ordered Sn0.5Si0.5O2 in P-421m
functional: r2SCAN meta-GGA
volume of the unit cell (12 atoms): 117.8 Å³

CaAgCuSi2 in I-4m2
functional: PET-OMat-S (machine-learned potential)
volume of the conventional unit cell (Z = 2): 178.8 Å³

Ba2PBr in R-3m
functional: PET-OMat-S (machine-learned potential)
cell volume (hexagonal axes, Z = 3): 461.1 Å³

Hf2Nb2Zn in I4/mmm
functional: PET-OMAD-S (machine-learned potential)
volume of the unit cell (Z = 2): 183.3 Å³

HgOS in Ama2
functional: r²SCAN+rVV10
volume of the conventional unit cell (48 atoms): 919.7 Å³
volume per atom: 19.16 Å³

HfTiC2 in P-6m2
functional: MACE-MPA-0 (machine-learned potential)
remark: doubtful: it relaxed to a cell whose proportions differ from the given one's by over 8%
unit cell volume: 46.03 Å³
number of formula units Z: 1

SrInGa3 in Cmcm
functional: r2SCAN meta-GGA
unit cell volume (20 atoms): 474.4 Å³

Ca4Pd3Ge in Pmm2
functional: r2SCAN meta-GGA
cell volume (Z = 1): 192.8 Å³
volume per atom: 24.10 Å³

SrAuO2 in C2/m
functional: r2SCAN meta-GGA
volume of the conventional unit cell (16 atoms): 253.0 Å³
volume per atom: 15.81 Å³

CrCoPt2 in P4/mmm
functional: PET-OMat-S (machine-learned potential)
unit-cell volume: 54.90 Å³
number of formula units Z: 1

LaTlSSe in P-6m2
functional: optB88-vdW
unit-cell volume: 248.9 Å³
number of atoms in the cell: 8

FeOCl-type titanium nitride iodide
functional: vdW-DF3-opt2
conventional cell volume (6 atoms): 123.9 Å³
volume per atom: 20.65 Å³